Ge2SSe in P21/m / rev-vdW-DF2 / unit cell volume 177.5 Å³ / number of formula units Z 2 / volume per atom 22.18 Å³
triclinic WOSCl6 in P1, triclinic / r²SCAN+rVV10 / unit cell volume (Z = 1) 218.2 Å³ / volume per atom 24.24 Å³
orthorhombic In2BiSe in Imma, orthorhombic / PET-OMat-S (machine-learned potential) / unit cell volume (Z = 8) 926.4 Å³
monoclinic Cu5Ge in C2/m, monoclinic / vdW-DF2 / unit cell volume (Z = 2) 168.9 Å³